Calculated properties

formula; space group; functional; mean distance from the Pb site to its 6 nearest neighbours [Å]
monoclinic GePb2S4; P21/m, monoclinic; HSE06 hybrid DFT; 3.100